Crystal; Symmetry; Functional; Result
Cu4YLa3; P4/mmm; r2SCAN; "mean Bader basin volume (La) 24.0 Å³; mean Bader basin volume (Y) 16.8 Å³; mean Bader basin volume (Cu) 24.4 Å³"
BiSr4NTe; Cmcm; r²SCAN+rVV10; "elastic constant (C44) 19.9 GPa; elastic constant (C55) 38.3 GPa; elastic constant (C66) 19.5 GPa"